Task: estimate the DFT (r2SCAN) result for Pb4(BO3)2(SO4) in P21/c.
Answer: cell volume V (Z = 4) 1002 Å³

Task: estimate the HSEsol result for Ag4Zn7In4AsTe16 in I-4.
Answer: volume of the conventional unit cell (64 atoms) 1971 Å³ and volume per atom 30.79 Å³

Task: estimate the hybrid DFT (HSE06) result for Zr8AlIn in P4/m.
Answer: cell volume (10 atoms) 222.5 Å³

Q: What does DFT (PBEsol) give for CsLaOs4Si4 in P4/mmm?
A: The unit cell volume (Z = 1) is 206.5 Å³ and the volume per atom is 20.65 Å³.

Task: estimate the DFT (r2SCAN) result for Al2Ge2O7 in C2/c.
Answer: volume of the unit cell (44 atoms) 506.0 Å³

Task: estimate the HSE06+D3(BJ) result for oxygen difluoride (OF2) in I41/amd.
Answer: volume of the unit cell 467.9 Å³ and number of atoms in the cell 24

Q: What does PET-OMat-S (machine-learned potential) give for Rb2MoCl6 in Fm-3m?
A: The volume of the unit cell (Z = 4) is 1082 Å³.

Q: What does PET-OMat-S (machine-learned potential) give for tetragonal iron disilicide?
A: The volume of the unit cell is 37.54 Å³, the number of formula units Z is 1 and the volume per atom is 12.51 Å³.

Task: estimate the DFT (r2SCAN) result for LiRhZn in Pm.
Answer: cell volume V (6 atoms) 77.98 Å³

Q: What does PET-MAD-S 1.6 (machine-learned potential) give for Ga4As3Sb in Pmm2?
A: The conventional cell volume (8 atoms) is 194.0 Å³.

Task: estimate the MACE-MPA-0+D3(BJ) (machine-learned potential) result for zincblende magnesium selenide.
Answer: conventional cell volume 208.8 Å³, number of atoms in the cell 8 and volume per atom 26.09 Å³

Task: estimate the DFT (PBEsol) result for BaTiS3 in Pm-3m.
Answer: conventional cell volume (5 atoms) 107.6 Å³ and volume per atom 21.52 Å³

Q: What does PET-OMat-S (machine-learned potential) give for indium (In) in P63/mmc?
A: The unit-cell volume (4 atoms) is 110.5 Å³ and the volume per atom is 27.64 Å³.

Q: What does r2SCAN+rVV10 give for CdSn2As2 in R-3m?
A: The unit cell volume (hexagonal axes) is 375.3 Å³, the number of formula units Z is 3 and the volume per atom is 25.02 Å³.

Task: estimate the GFN1-xTB (tight binding) result for InAlPAs in R3m.
Answer: unit cell volume (hexagonal axes) 283.0 Å³, number of atoms in the cell 12 and volume per atom 23.58 Å³

Task: estimate the DFT (PBEsol) result for Ga4P2AsSb in I-4.
Answer: cell volume 361.5 Å³ and number of formula units Z 2